* Mn2Fe4PtNi5 in Pmm2: r²SCAN (remark: doubtful: it relaxed to a cell whose proportions differ from the given one's by over 8%; another spin order may be lower) net moment per formula unit 23.60 μB
* YTiAs in I4/mmm: r²SCAN net magnetic moment 0.00 μB per formula unit
* RuBC in P-6m2: PBE (remark: not the ground state; doubtful) magnetic moment 0.92 μB per formula unit
* ThRu3C in Pm-3m: r²SCAN+rVV10 net magnetic moment 0.00 μB/formula unit
* TlMnPO4 in P21/c: PBE+U net magnetisation per formula unit 0.00 Bohr magnetons
* EuNi2Ga in Pnma: PBE+U (remark: another spin order may be lower) total magnetic moment 7.02 μB/formula unit
* LiFe3Ni12 in Im-3m: r²SCAN total magnetic moment 17.07 μB per formula unit
* InCr(BO3)2 in R-3: r²SCAN+U (remark: the magnetic order is undecided) total magnetic moment per formula unit 3.0 μB